crystal & symmetry & system & theory & remark & result \\
\hline
I1 K1 Pb1 Se1 & #160 & - & DFT-PBEsol & - & lowest optical phonon frequency at Γ (imaginary shown as negative) 52.82 cm-1; direction-averaged optical dielectric constant 6.059; lattice thermal conductivity (κ$_{xx}$ + κ$_{yy}$ + κ$_{zz}$)/3 at 300 K 1.159 W/(m K); in-plane (⊥ c) lattice thermal conductivity at 300 K 1.294 W/(m K); c-axis phonon thermal conductivity κ$_{ph}$ at T = 300 K 0.888 W/(m K); κ$_{l}$,avg (300 K, no isotope scattering) 1.161 W/(m K) \\
Rh6 Se8 Sr1 & #148 & - & DFT-r2SCAN & - & ε″ (interband, 3 eV) 9.3; ε″ (interband, 5 eV) 5.1 \\
VWMoRu & F-43m & - & DFT-r2SCAN & - & DOS within ~0.2 eV of E$_{F}$ 0.903 states/eV per atom; Fermi-surface average of v$_{F}$ 3.497 10⁵ m/s; Hill shear modulus 121.2 GPa; E$_{VRH}$ 318.1 GPa; elastic tensor component C$_{11}$ 457.0 GPa; elastic tensor component C$_{12}$ 194.0 GPa \\
Ag1 As1 Na2 Se4 & #82 & - & MACE-MPA-0 (machine-learned potential) & - & Hill shear modulus 4.82 GPa; E$_{VRH}$ 13.46 GPa; elastic tensor component C$_{11}$ 37.94 GPa; elastic tensor component C$_{12}$ 20.75 GPa; elastic tensor component C$_{13}$ 14.90 GPa; elastic tensor component C$_{33}$ 24.68 GPa \\
(100)-oriented B10 Fe1 Th2 surface & #55 & top layer B, then Fe & DFT-r2SCAN & - & work function Φ 4.88 eV \\
Ba3BN3 & P4/mmm & - & DFT-r2SCAN & - & atomic volume 21.1 Å3/atom \\
Gd1 In1 Mg1 & #189 & - & DFT-r2SCAN & - & largest magnetic moment from the spin density integrated over an atomic sphere 7.24 Bohr magnetons \\
Ca1 In4 Pd2 Sr1 & #38 & - & DFT-r2SCAN & - & ε″ (interband, 0.5 eV) 39; ε″ (interband, 0.75 eV) 33; ε″ (interband, 1 eV) 29; ε″ (interband, 1.25 eV) 28; ε″ (interband, 1.5 eV) 19; ε″ (interband, 2 eV) 15 \\
As2 Mo1 Sc6 & #189 & - & DFT-r2SCAN & - & heat of formation -0.74 eV atom⁻¹ \\
Co2 Ge1 Li1 & #225 & - & DFT-r2SCAN & - & DOS within ~0.2 eV of E$_{F}$ 0.406 states/eV per atom; Fermi-surface average of v$_{F}$ 5.179 10⁵ m/s; Drude plasma energy ħω_p averaged over directions 5.359 eV; ρ × λ (directional average) 9.624 10⁻¹⁶ Ω m² \\
Al11 Fe1 Sr1 & #12 & - & DFT-r2SCAN & - & atomic volume 17.2 Å3/atom \\
CsMnP6O18 & P-1 & - & r²SCAN+U & - & magnetisation μ$_{0M}$ 0.11 T \\
Br3 Cd1 Cl1 K2 & #71 & - & r²SCAN+rVV10 & - & NN Cd–Cl separation 2.59 Å; NN Cd–Br separation 2.70 Å; NN K–Br separation 3.21 Å \\
O13 Te6 Zn1 & #148 & - & DFT-r2SCAN & - & 1D u$_{rms}$(Zn) at 298 K 0.098 Å; 1D u$_{rms}$(Te) at 298 K 0.092 Å; 1D u$_{rms}$(O) at 298 K 0.109 Å \\
zinc blende AlAs & #216 & O at the As position neighboring an As vacancy & DFT-r2SCAN & the host may rearrange around O_As–v_As(+2); O_As–v_As can rearrange into a lower defect & pairing energy for $\mathrm{O_{As}}^{+1}$ + $\mathrm{V_{As}}^{+1}$ → ($\mathrm{O_{As}}$–$\mathrm{V_{As}}$)$^{+2}$ (positive = bound) 0.25 eV \\
V7Mo & R-3m & - & DFT-r2SCAN & - & K$_{0}$ 166 GPa \\
chalcopyrite MgGeAs$_{2}$ & - & - & DFT-r2SCAN & - & atomic volume 24.6 Å3/atom \\
Ba3 Bi2 S4 Te2 & #166 & - & r²SCAN+rVV10 & - & hole eff. mass (ab plane) 0.82 m0 \\
Mo2 O7 Zr1 & #14 & - & r²SCAN+rVV10 & - & ρ 5.66 g/cm3; energy above the convex hull of competing phases 48 meV/atom; E$_{coh}$ per atom 6.38 eV atom⁻¹; DOS at E$_{F}$ 0.23 per eV per atom \\
Zr$_{2}$PTe$_{2}$ (2L) & - & - & r²SCAN+rVV10 & - & interfacial normal stiffness 51.7 GPa/nm; tangential stiffness 19.1 GPa/nm; vertical separation Δz from the lower layer's top atom to the upper layer's bottom atom 3.271 Å \\
F5 Nb1 & #26 & - & r²SCAN+rVV10 & - & splitting of the top two valence bands 0.00 eV \\
Ag2 In6 Sr1 & #123 & - & DFT-r2SCAN & - & avg. Bader charge (Sr) 1.43 e; avg. Bader charge (Ag) -0.69 e; avg. Bader charge (In) -0.01 e \\
Ba3 Ga2 In1 O8 & #12 & - & r²SCAN shifted to the HSE06 gap & - & refractive index extrapolated to infinite wavelength 1.93; electronic part of the relative permittivity (ε$_{el}$) 3.73; 589 nm refractive index 2.03; long-wavelength birefringence 0.202; birefringence at a wavelength of 589 nm 0.337; threshold energy for direct absorption of 1 per micrometer 2.74 eV \\
B1 La1 Ru2 Sn2 & #123 & - & DFT-r2SCAN & - & K$_{0}$ 138 GPa \\